Within r²SCAN+rVV10, monoclinic BaNb3Te3 [P2_1/m, no. 11] is found to have a unit-cell volume of 387.5 Å³ and a number of formula units Z of 2.
CoAgSn6 [R-3] was studied in GGA-PBEsol, where its cell volume (hexagonal axes, 24 atoms) equals 565.8 Å³.